Calculated properties

[DFT (r2SCAN)] Ca2Pd3Ge (R-3m), (11-26) surface: workfunction = 3.22 eV
[DFT (r2SCAN)] Al15La2Mg2 (R-3m): partial DOS of La 5d states at EF per eV and La atom = 0.77, partial DOS of La 4f states at EF per eV and La atom = 0.16, partial DOS of Al 3p states at EF per eV and Al atom = 0.31
[DFT (r2SCAN)] IrPdRh2 (R-3m): modulus of rigidity = 135 GPa, E = 348 GPa, Poisson's ratio (μ) = 0.29, mass density = 14.8 g/cm^3, inverse volume compressibility = 272 GPa, AU = 0.45
[DFT (r2SCAN)] B2CaLi4O6 (Pnnm): rms vibrational amplitude of lithium along a single axis at T = 0 K = 0.083 Å, rms vibrational amplitude of calcium along a single axis at T = 0 K = 0.048 Å, rms vibrational amplitude of boron along a single axis at T = 0 K = 0.054 Å, rms vibrational amplitude of oxygen along a single axis at T = 0 K = 0.059 Å
[r2SCAN+rVV10 with HSE06 band edges] Ibam V6Si5(010) on I4/mmm Ba4Sb2O(001) (remark: this method failed a lab check: a barrier's change between two metals on one substrate): Schottky barrier height for electrons = 0.14 eV, Schottky barrier height for holes = 0.81 eV
[DFT (r2SCAN)] CrIr6Mo (P-6m2): ⟨V_Bader⟩(Mo) = 11.4 Å³, ⟨V_Bader⟩(Cr) = 8.9 Å³, ⟨V_Bader⟩(Ir) = 15.4 Å³
[DFT (r2SCAN)] Cr4RhTa5 (P4/mmm): enthalpy of formation = -0.06 eV atom⁻¹
[DFT-PBEsol] Zn2Pb3SnS6 (P3m1), on the lattice of Cd2Pb3SnS6: mean NN distance = 2.689 Å, mean bond length between the Zn site and its 6 nearest neighbours = 2.724 Å
[DFT (r2SCAN)] PdRhTi2 (I4/mmm): enthalpy of formation = -0.65 eV atom⁻¹
[DFT (r2SCAN)] Li6O7Pu2 (P-1): volume per atom = 12.2 Å^3/atom
[PBEsol+DMFT] Nb4P5 (I4/m), ε_biax = -1% in the (001) plane: largest screened d-shell local moment in the paramagnetic phase = 0.108 μB, largest instantaneous d-electron local moment = 1.719 μB, m*/m_band = 1.089
[DFT-PBEsol] ordered Sn0.5Ge0.125Si0.375 (R3m): lowest q = 0 optical phonon frequency ν_opt (minus sign if imaginary) = 26.93 cm^-1
[hybrid DFT (HSE06)] BaBe8As2P4 (Immm): calculated energy gap = 0.39 eV
[DFT (r2SCAN)] inverse trirutile O6V2W, uniaxial strain ε = +0.75% along [100]: net spin moment = 0.44 μB per atom
[HSE06 + spin-orbit coupling] Sc2Se2Te (Immm): S_undoped(600 K) with DOS scattering = 885 μV/K, S_undoped(900 K) with DOS scattering = 575 μV/K
[r2SCAN + spin-orbit coupling] Ag2F6MgPd (C2/m): r2SCAN-calculated gap including spin-orbit effects = 1.45 eV